According to r²SCAN, marcasite-type osmium diphosphide (Pnnm) has an ε∞ of 16.2, an ε_ion of 11.3, a RI of 4.02, a birefringence of 0.465, a normal-incidence reflectance below the band gap of 0.362 and an electronic polarisability of 8.84 Å³ per formula unit.
At the r2SCAN+U and HSE06 level, cubic barium manganese tin oxide (Ba2MnSnO6) (Fm-3m) shows an ε∞ of 5.53, an ε_ion of 15.7, a RI of 2.35, a birefringence of 0.000, a normal-incidence reflectance below the band gap of 0.163 and an electronic polarisability of 18.6 Å³ per formula unit.
At the r²SCAN level, monoclinic Ba2AsF7 (C2/c) shows an ε∞ of 2.46, an ε_ion of 10.6, a RI of 1.57, a birefringence of 0.053, a normal-incidence reflectance below the band gap of 0.049 and an electronic polarisability of 13.1 Å³ per formula unit.
According to r²SCAN, rhombohedral scandium indium sulfide (ScIn3S6) (R3) has an ε∞ of 7.75, an ε_ion of 12.1, a RI of 2.78, a birefringence of 0.021, a normal-incidence reflectance below the band gap of 0.222 and an electronic polarisability of 36.4 Å³ per formula unit.
According to HSE06, monoclinic vanadium fluoride (V2F7) (C2/c) has an ε∞ of 2.31, a RI of 1.52, a birefringence of 0.027, a normal-incidence reflectance below the band gap of 0.043 and an electronic polarisability of 9.36 Å³ per formula unit.
At the B3LYP level, BaTi5O11 (P21/c) shows an ε∞ of 4.95.
At the HSE06 level, AgCuRuO4 (Imma) shows an ε∞ of 9.47, a RI of 3.08, a birefringence of 0.649, a normal-incidence reflectance below the band gap of 0.260 and an electronic polarisability of 14.9 Å³ per formula unit.
According to HSE06, monoclinic CsMoO2(NO3)3 (C2) has an ε∞ of 2.43, a RI of 1.56, a birefringence of 0.088, a normal-incidence reflectance below the band gap of 0.048 and an electronic polarisability of 19.2 Å³ per formula unit.